Calculated properties

We ran r2SCAN on the 193Ir nuclear gamma resonance (NGR) spectrum of Y₅Ir₄Si₁₄ (P2₁/c, monoclinic) and found that its average Mössbauer isomer shift (IS) referenced to iridium metal is 0.28 mm/s.
We ran r2SCAN+U+rVV10 on AgCoF₆ (P-1, triclinic) and found that its energy above hull (E_hull) is 14 meV per atom and its volumetric mass density is 4.65 g/cm^3.
We ran r2SCAN on BaBiO2I (Cmcm) and found that its εs is 12.
We ran r2SCAN on orthorhombic Sr2Si (Pnma) and found that its averaged LO-phonon energy ELO is 25 meV.
When V₄CrPt₅ (P4/mmm, tetragonal) is calculated with r2SCAN, the bulk modulus B is 217 GPa.
We ran SevenNet-l3i5 (machine-learned potential) on Mg₃HgS₄ (Cmmm, orthorhombic) and found that its E_form is -1.0 eV per atom.
We ran PBEsol on Co₂O₃ (Cmcm, orthorhombic) (remark: not the ground state) and found that its volume is 8 Å³ per atom.
When Sr₇Ga₁₆CrTe₁₆Se₁₆ (P2, monoclinic) is calculated with HSEsol (remark: the magnetic order is undecided), the total magnetic moment per atom is 0.1 Bohr magnetons per atom.
We ran r2SCAN + SOC on ScHO (F-43m, cubic) and found that its valence-band spin splitting is 0.00 meV and its spin splitting of the conduction band is 0.00 meV.
When BiF₅ (C2/c, monoclinic) is calculated with r2SCAN+rVV10 shifted to the HSE06 gap, the c-axis refractive index at 589 nm is 1.61, the RI at 589 nm (along b) is 1.68 and the n(589 nm) for E ⊥ bc is 1.71.
We ran EAM (force field) on AgCu₂Al₃ (P-3m1, trigonal) and found that its volume is 15 Å³ per atom.
When ScNb₃C₄ (Cmmm, orthorhombic) is calculated with r2SCAN, the real permittivity ε′ at 633 nm is 6.1 and the Im(ε) at 633 nm is 8.7.
When Mo on the S site in 3R-MoS₂ (3a site at x = 0, y = 0, z = 0.25, growth conditions giving the lowest defect formation energy) is calculated with r2SCAN+rVV10 with HSE06 band edges, the midgap formation energy is 3.22 eV.
When Al₄Se₄TeS (Pmm2, orthorhombic) ((100) plane strained biaxially by +3%, remaining dimensions unchanged) is calculated with HSE06, the calculated direct gap Eg,dir is 3.164 eV.
We ran HSE06 on C17H13N (C2/c) and found that its calculated Eg (direct) is 4.07 eV and its calculated SOC-corrected band gap is 4.07 eV.
When La₃Mg₃Ru₂ (C2/m, monoclinic) is calculated with r2SCAN, the C44 is 20.1 GPa, the C55 is 23.3 GPa, the C66 is 17.7 GPa, the C15 is -4.4 GPa, the C25 is -1.0 GPa and the C35 is 0.1 GPa.